DFT results

- Cs2AgFeCl6 (space group Fm-3m): r2SCAN+U+rVV10 theoretical direct band gap 1.22 eV
- MgBe2Te3 (space group Cc, No. 9): r2SCAN+rVV10 shortest Be–Te bond length 2.44 Å, shortest Mg–Te bond length 2.74 Å
- TaSi5CGe5 (space group P3m1, No. 156): LDA N(E) within ~0.4 eV of EF 0.392 states/eV per atom
- HfSn2S5Se (space group P3m1, No. 156): rVV10 effective mass of electrons 0.48 m_e
- Rb2Na2SeS (space group P4mm, No. 99): r2SCAN+rVV10 mh (∥ ab) 1.5 m_e, hole effective mass along the c axis 9.6 m_e
- Ca3Sc2O6 (space group I4/mmm, No. 139): r2SCAN+D3(BJ) wavenumber of the lowest-lying optical phonon at the Brillouin zone centre (negative if imaginary) -102.5 cm⁻¹, average high-frequency dielectric constant 3.792, static refractive index n(0) averaged over directions 1.947, optical anisotropy Δn (ne − no) -0.004
- Fe4Co3 (space group R-3m, No. 166): MACE-MPA-0 (machine-learned potential) wavenumber of the lowest-lying optical phonon at the Brillouin zone centre (negative if imaginary) 164.1 cm⁻¹
- LiSr2Zn2GaN4 (space group Cm, No. 8): r2SCAN shear elastic modulus 66 GPa, modulus of elasticity in tension 164 GPa
- Pm-3m TmAu(110) on P-4m2 Ga2AsP(100) [zincblende (110)]: r2SCAN+rVV10 with HSE06 band edges (remark: this method failed a lab check: a barrier's change between two metals on one substrate; 4f levels left out) n-SBH 0.94 eV, p-SBH 0.82 eV
- Ba2CdF6 (space group I4/mmm, No. 139), keeping the Ba2MgF6 lattice: PBEsol C33 87.82 GPa, C44 19.03 GPa, polycrystalline Poisson's ratio ν (Hill average) 0.369, longitudinal wave velocity of the polycrystalline aggregate 4.648 km s⁻¹, transverse elastic wave velocity in the polycrystal 2.119 km s⁻¹, Debye temperature ΘD from the average sound velocity 290.2 K
- Ga2Po5 (space group I4/m): r2SCAN+rVV10 distance to the convex hull 0.0 meV atom⁻¹, atomization energy per atom 2.78 eV/atom, density 8.26 g/cc, formation enthalpy with spin-orbit coupling -0.097 eV/atom
- La2PdGa10(116) slab (space group I4/mmm, No. 139), Ga-terminated, with 3 Ga beneath: r2SCAN Δz of surface Ga (positive away from the slab center) -0.05 Å
- BaCe2NiS5 (space group I4/mcm, No. 140): r2SCAN distance to the convex hull 9 meV atom⁻¹, atomization energy per atom 5.28 eV/atom, density 5.07 g/cc
- LaNiSi (space group I4_1md, No. 109): r2SCAN ρ(300 K) 110.0 μΩ·cm
- Hg3Ta4O12 (space group R3): r2SCAN density 8.42 g/cc, atomization energy per atom 5.88 eV/atom
- Ir3Ge7-type Mo3Sb7: r2SCAN Tc (μ* = 0.10) 12 K, Tc (μ* = 0.16) 8.6 K
- LiSCN (space group Pnma): r2SCAN+rVV10 (remark: without LO-TO splitting) highest-frequency Γ mode without LO–TO splitting 2102 cm⁻¹
- Sr8Pt2In (space group C2/m, No. 12): r2SCAN electric field gradient Vzz at In -1.53 ×10²¹ V/m², EFG asymmetry (In) 0.58, unsigned quadrupole coupling constant (QCC) of In 28.6 MHz, In NQR frequency ν_NQR (highest line) 4.64 MHz
- YbPdSn2 (space group Cmcm): r2SCAN g(EF) 0.49 per eV per atom
- Y2BiScS6 (space group Ibca, No. 73): r2SCAN ΔEf -1.83 eV/atom
- MgMnIn2Br6 (space group P-1, No. 2): r2SCAN+U+rVV10 shifted to the HSE06 gap refractive index n (λ → ∞) 2.12, electronic part of the relative permittivity (εel) 4.49, refractive index n (λ = 589 nm) 2.21, long-wavelength birefringence 0.020, double refraction for 589 nm light 0.018, Abbe number 16
- ZrAg2In (space group P4mm, No. 99): PET-OMAD-S (machine-learned potential) wavenumber of the lowest-lying optical phonon at the Brillouin zone centre (negative if imaginary) 87.70 cm⁻¹
- BaCuCrSe3 (space group P2_1/m, No. 11): r2SCAN distance to the convex hull 17 meV atom⁻¹, atomization energy per atom 4.03 eV/atom, density 5.80 g/cc
- non-crystalline Bi0.5Ta0.5O2: r2SCAN+rVV10 (remark: a learned potential made the glass) Cahill-Pohl minimum thermal conductivity at room temperature 0.59 W m-1 K-1, high-temperature limit of the Cahill-Pohl minimum thermal conductivity 0.61 W m-1 K-1, longitudinal sound velocity 3.26 km s⁻¹, shear wave velocity 1.77 km s⁻¹